Calculated properties

When AuCu2Al in F-43m is calculated with TM (remark: doubtful: it includes the strain energy of another functional's geometry), the ΔE relative to P4/mmm is 11.73 meV per atom.
When MgCdTe2 in I-42d is calculated with HSE06, the computed bandgap energy is 2.45 eV.
When V4Se7S in P3m1 (no spin) is calculated with rVV10, the N(E) within ~0.4 eV of EF is 0.728 states/eV per atom and the energy difference E − EFM (reference initialized as FM) is 35.51 meV per V atom.
We ran r2SCAN and r2SCAN+rVV10 on ZnInAlSe4 in I-4 (remark: signs depend on the cell's orientation) and found that its ionic contribution to the Pockels coefficient r63 is -1.03 pm/V, its ionic contribution to the Pockels coefficient r41 is -0.13 pm/V, its ionic contribution to the Pockels coefficient r51 is 0.03 pm/V and its ionic contribution to the Pockels coefficient r13 is -0.04 pm/V.
We ran r2SCAN on LaCuGeF in P4/nmm and found that its La 5d electron count per atom (filled states) is 1.7, its DOS-weighted average of E − EF over occupied La 5d states is -3.55 eV, its La 4f electron count per atom (filled states) is 0.2, its DOS-weighted average of E − EF over occupied La 4f states is -2.65 eV, its Cu 3d electron count per atom (filled states) is 9.7 and its DOS-weighted average of E − EF over occupied Cu 3d states is -3.38 eV.
When Ba2(OH)2ICl in P3m1 is calculated with r2SCAN, the Cl quadrupolar coupling magnitude is 1.44 MHz and the highest Cl NQR frequency is 0.720 MHz.
We ran r2SCAN on spinel Sn3N4 in Fd-3m and found that its bulk modulus K is 187 GPa. In experiments on Sn3N4 (Fd-3m), the bulk modulus is 149 GPa (γ, spinel, equation of state).
When Mo on V's site in Mg2VN3 in Cmc21 (in the growth that favours it most) is calculated with r2SCAN with HSE06 band edges (remark: further charges may be stable), the formation energy at the VBM for charge state +1 is -1.42 eV and the formation energy at the VBM for charge state 0 is 1.00 eV.
We ran r2SCAN on Zr2Be17 in R-3m and found that its ⟨q_Bader⟩(Zr) is 1.38 e.
When the MgCd2SSe2(100) surface in Cmc21 (18.9 Å film) is calculated with r2SCAN+D4, the computed lowest direct band-gap energy E_dir is 2.243 eV.
We ran AM05 on Al2PSb in R3m and found that its computed bandgap energy is 0.44 eV.
We ran r2SCAN on Sc4Mg3Co in P4/mmm and found that its width of the energy window where the principal components of Re ε differ in sign is 0.00 eV, its chroma is 1, its lightness index L* is 77, its color coordinate a* is 1, its b* color value (+ yellow, − blue) is 0.0 and its lowest plasma energy ħω_p over all polarisations is 2.06 eV.
We ran r2SCAN+U on FeNbF6 in P-1 and found that its bulk modulus K is 16 GPa.
When ZrMnIr2 in P4/mmm is calculated with r2SCAN, the N(EF) including spin-orbit coupling is 0.29 per eV per atom and the cohesive energy including spin-orbit coupling is 6.16 eV/atom.
When Mg3TaO5 in P2/c is calculated with r2SCAN, the calculated density is 5.87 g/cm³, the energy relative to competing phases is 79 meV per atom and the E_coh is 5.94 eV/atom.
When the point defect N_O in double perovskite La2MgPtO6 (site 4e at 0.26 0.71 0.04, in the growth that favours it most) is calculated with r2SCAN with HSE06 band edges, the energy of defect formation with the Fermi level at the gap centre is 3.62 eV.
When Cs2TlPaS4 in P2/m is calculated with r2SCAN+rVV10, the energy above the convex hull is 11 meV per atom, the E_coh is 4.38 eV/atom, the calculated density is 5.39 g/cm³ and the formation energy E_f calculated with spin–orbit coupling (SOC) is -1.480 eV/atom.
When Zr3Ti2Zn in P4/mmm is calculated with PET-OMAD-S (machine-learned potential), the cell volume per atom is 19.1 Å^3/atom.
When YC3O6H3 in R3m is calculated with LDA, the computed bandgap energy is 3.88 eV.
We ran r2SCAN+U on La3Al2VO9 in C2/m and found that its formation enthalpy is -3.54 eV/atom.
We ran r2SCAN + spin-orbit coupling on free holes in NaBaScSi2O7 in P21/m and found that its 600 K Seebeck coefficient when doped to 1e+18 carriers per cubic centimeter is 766 μV K⁻¹, its 600 K Seebeck coefficient when doped to 1e+19 carriers per cubic centimeter is 568 μV K⁻¹, its 600 K Seebeck coefficient when doped to 1e+20 carriers per cubic centimeter is 370 μV K⁻¹ and its 600 K Seebeck coefficient when doped to 1e+21 carriers per cubic centimeter is 178 μV K⁻¹.
When high carnegieite (NaAlSiO4) is calculated with r2SCAN, the electron effective mass for density of states calculations is 0.52 m0, the NC (300 K) is 9.4e+18 per cm³, the CB1–CB2 separation is 2.57 eV, the effective mass of a hole (m*h) is 11 m0, the density of states effective mass of holes is 20 m0 and the NV (300 K) is 2.2e+21 per cm³.
We ran r2SCAN + spin-orbit coupling on FeWO4Cl in P4/nmm and found that its MCA energy is -0.82 meV per magnetic atom.
When R-diniobium pentoxide is calculated with r2SCAN, the per cent change in a-axis length for a unit-cell volume change of 1 per cent is 0.22, the per cent change in b-axis length for a unit-cell volume change of 1 per cent is 0.28 and the percent c-axis strain at 1% volumetric strain is 0.50.